Simulation summary

Formula	Space group	Method	Result
Ta₂ZnBr₂Cl₄	#12	r2SCAN+D3(BJ)	volume of the unit cell (18 atoms) 389.1 Å³
double perovskite Ba₂InSbO₆	-	DFT (r2SCAN)	volume of the unit cell 570.0 Å³; number of formula units Z 4; volume per atom 14.25 Å³